{"formula": "PuRhBi", "sg": "Pnma", "xc": "r²SCAN", "DOS(EF) [per eV per atom]": 0.65}